indium telluride chloride (InTeCl) (C2/m)
functional: optB86b-vdW
volume of the unit cell (Z = 4): 393.4 Å³

defect chalcopyrite zinc selenogallate (I-4)
functional: r2SCAN+rVV10
volume of the unit cell: 332.1 Å³
number of formula units Z: 2

Y6RuSe5 (C2/m)
functional: r²SCAN
volume of the unit cell: 594.7 Å³
number of atoms in the cell: 24

RuNiAl2 (Fm-3m)
functional: PET-MAD-S 1.6 (machine-learned potential)
volume of the unit cell: 199.4 Å³
number of atoms in the cell: 16

NiFe2(PO4)2 (P21/c)
functional: r2SCAN+U
volume of the unit cell (26 atoms): 295.9 Å³

La2C2N4ClF (Pm)
functional: GGA-PBEsol
volume of the unit cell: 148.9 Å³
number of formula units Z: 1

PdCoFe4 (P4/mmm)
functional: EAM (force field)
remark: doubtful: it relaxed to a cell whose proportions differ from the given one's by over 8%
volume of the unit cell: 71.76 Å³
number of formula units Z: 1

YAgGa (C2/m)
functional: PET-OMAD-S (machine-learned potential)
volume of the unit cell: 244.2 Å³
number of formula units Z: 4